Simulation summary

compound; symmetry; functional; cell volume V [Å³]; number of formula units Z; volume per atom [Å³]
intermetallic HfAu; P4/nmm, no. 129; r2SCAN; 77.12; 2; 19.28
TiNiSi4; P4/mmm; PBEsol; 86.61; 1; 14.43